Computed values

Ba2TiPtO6 in Fm-3m; DFT-LDA (remark: without LO-TO splitting); ω_max(Γ) 771 1/cm
orthorhombic Sr3ZnIn in No. 63; r²SCAN; 11 component of the elastic stiffness tensor in Voigt notation 48.8 GPa; 12 component of the elastic stiffness tensor in Voigt notation 14.1 GPa; 13 component of the elastic stiffness tensor in Voigt notation 7.3 GPa; 22 component of the elastic stiffness tensor in Voigt notation 32.1 GPa; 23 component of the elastic stiffness tensor in Voigt notation 13.6 GPa; 33 component of the elastic stiffness tensor in Voigt notation 48.8 GPa
cubic TiFeNiSn in No. 216; r²SCAN; ω_p 3.26 eV; rms Fermi velocity ⟨v_F²⟩^(1/2) 3.27 ×10⁵ m/s; bulk resistivity × electron mean free path 15.4 ×10⁻¹⁶ Ω m²
Mn4Ir2GaSi in P-4m2; r2SCAN+SOC; magnetic polarization J (spin only) 0.11 T